{"formula": "α-Ta (111) with a rhombohedral Pt3Te4 (0001) overlayer", "xc": "r2SCAN+rVV10", "W_sep [J/m²]": 2.30, "shortest nearest-neighbor distance across the interface [angstrom]": 2.68, "interfacial contact potential [eV]": 0.860}
{"formula": "AuScAs2O7", "sg": "C2", "xc": "r2SCAN shifted to the HSE06 gap with spin–orbit coupling", "absorption threshold for vertical transitions at α = 1 μm⁻¹ [eV]": 3.56, "calculated blueshift of the absorption onset from the bandgap [eV]": 0.60, "absorption threshold for vertical transitions at α = 10 μm⁻¹ [eV]": 4.73, "optical absorption coefficient for vertical transitions at a wavelength of 589 nm [per μm]": 0.00, "photovoltaic efficiency limit of a 0.5 μm film from direct optical transitions [%]": 1.0}